At the r2SCAN+rVV10 level, tetragonal NaEu4S5 (I4/m, No. 87) shows a magnitude of the Eu quadrupole coupling constant of 20.9 MHz and a frequency of the uppermost Eu NQR line of 6.25 MHz.